Calculated properties

Formula; Method; Calculated direct band gap [eV]; lab value
18R-SnSe2; HSE; 1.54; SnSe2 (CdI2 type (C6), P-3m1): smallest direct gap = 1.62 eV (direct transition, optical absorption)